Simulation summary

MgAg6Zn [P4/mmm]
functional: r²SCAN
convex hull distance ΔE_hull: 12 meV atom⁻¹
E_coh: 2.62 eV atom⁻¹
DOS(EF): 0.28 per eV per atom
bare electronic specific heat coefficient γ: 5.28 mJ/(mol K²)
density ρ: 9.02 g cm⁻³

MgRhPt [Imma]
functional: r²SCAN
convex hull distance ΔE_hull: 155 meV atom⁻¹
E_coh: 4.73 eV atom⁻¹
DOS(EF): 0.48 per eV per atom
bare electronic specific heat coefficient γ: 3.39 mJ/(mol K²)
density ρ: 10.84 g cm⁻³
E_form (SOC): -0.446 eV atom⁻¹

GeAs2O7 [P-1]
functional: r²SCAN
vib. entropy (50 K): 10 J/(mol K)
vib. entropy (100 K): 39 J/(mol K)
vib. entropy (200 K): 106 J/(mol K)
vib. entropy (298 K): 167 J/(mol K)
vib. entropy (600 K): 306 J/(mol K)
vib. entropy (1000 K): 424 J/(mol K)

La4InGa3 [R-3m]
functional: r²SCAN
convex hull distance ΔE_hull: 64 meV atom⁻¹
E_coh: 3.95 eV atom⁻¹
DOS(EF): 0.47 per eV per atom
bare electronic specific heat coefficient γ: 8.88 mJ/(mol K²)
density ρ: 6.56 g cm⁻³